lunar caustic (R3̄c); PBEsol; unit cell volume (hexagonal axes) 274.0 Å³; number of formula units Z 6